Computed values

We ran MACE-MPA-0 (machine-learned potential) on Sr$_{2}$Bi$_{3}$ intermetallic (C2/m) and found that its unit cell volume is 367.9 Å³ and its number of atoms in the cell is 10.
We ran DFT (r2SCAN) on strontium cadmium lead telluride (SrCd$_{2}$PbTe$_{4}$) (P2/m) and found that its unit cell volume (Z = 1) is 257.4 Å³ and its volume per atom is 32.18 Å³.
When Th$_{2}$(Te$_{2}$O$_{6}$)(SO$_{4}$)$_{2}$ (P2$_{1}$/c) is calculated with DFT (r2SCAN), the unit cell volume (Z = 2) is 584.4 Å³.
We ran DFT (r2SCAN) on V$_{2}$SiB$_{2}$ (P6$_{3}$/mmc) and found that its unit cell volume is 100.6 Å³ and its number of formula units Z is 2.
When ScPd4P2 (P42/mnm) is calculated with DFT (r2SCAN), the unit cell volume (Z = 2) is 216.6 Å³.
We ran DFT (LDA) on Ge7Si (Pmm2) and found that its unit cell volume is 172.1 Å³ and its number of formula units Z is 1.
When ordered MgAl$_{1.5}$In$_{0.5}$Se$_{4}$ (R$\bar{3}$m) is calculated with DFT (r2SCAN), the unit cell volume (hexagonal axes) is 972.9 Å³ and the number of atoms in the cell is 42.
When calcium palladium hydride (CaPdH$_{2}$) (P4/mmm) is calculated with r²SCANh, the unit cell volume (4 atoms) is 48.04 Å³.
We ran r²SCAN+rVV10 on 1T-TiTe2 (P-3m1) and found that its unit cell volume (3 atoms) is 81.96 Å³.
When cesium copper selenide (Cs$_{5}$CuSe$_{3}$) (I4/mcm) is calculated with DFT (PBE), the unit cell volume (36 atoms) is 1646 Å³.
We ran DFT (LDA) on Sr$_{2}$SCl$_{2}$ (P$\bar{3}$m1) and found that its unit cell volume is 131.0 Å³ and its number of atoms in the cell is 5.
When vanadium germanide (VGe$_{2}$) (P6$_{2}$22) is calculated with MACE-MPA-0 (machine-learned potential), the unit cell volume (9 atoms) is 131.8 Å³ and the volume per atom is 14.64 Å³.
When CSi$_{3}$ (R3m) is calculated with DFT (PBEsol), the unit cell volume (hexagonal axes, Z = 3) is 171.0 Å³.
When Sb$_{2}$SiO$_{5}$ (P2$_{1}$) is calculated with HSEsol, the unit cell volume is 263.0 Å³ and the number of formula units Z is 2.
We ran DFT (PBEsol) on Cd2Sn2BiAs3 (C2) and found that its unit cell volume is 479.9 Å³ and its number of formula units Z is 2.
When RhZn$_{2}$Al$_{6}$ intermetallic (P$\bar{6}$2m) is calculated with DFT (PBEsol), the unit cell volume is 137.8 Å³ and the number of formula units Z is 1.
We ran PBE+D3(BJ) on 1T-PtSe$_{2}$ (P$\bar{3}$m1) and found that its unit cell volume (3 atoms) is 59.20 Å³.
We ran PET-MAD-S 1.6 (machine-learned potential) on SrLa$_{2}$Cu$_{3}$Ag$_{3}$ intermetallic (P$\bar{6}$2m) and found that its unit cell volume (Z = 1) is 208.0 Å³.
When magnesium scandium indium sulfide (MgScInS$_{4}$) (P4$_{1}$22) is calculated with r²SCAN+rVV10, the unit cell volume (28 atoms) is 612.9 Å³.
We ran DFT (LDA) on TeAsBr (P6$_{3}$mc) and found that its unit cell volume is 162.1 Å³ and its number of formula units Z is 2.
When scandium indium selenide (ScIn$_{2}$Se$_{4}$) (Imma) is calculated with DFT (PBEsol), the unit cell volume (Z = 4) is 740.0 Å³.
When GaAlAsBi (I2$_{1}$2$_{1}$2$_{1}$) is calculated with DFT (r2SCAN), the unit cell volume is 432.3 Å³, the number of atoms in the cell is 16 and the volume per atom is 27.02 Å³.
We ran DFT (PBEsol) on InBNP (R3m) and found that its unit cell volume (hexagonal axes, 12 atoms) is 164.9 Å³ and its volume per atom is 13.74 Å³.
We ran DFT (r2SCAN) on Rh$_{2}$IrPt intermetallic (P3m1) and found that its unit cell volume is 114.0 Å³ and its number of formula units Z is 2.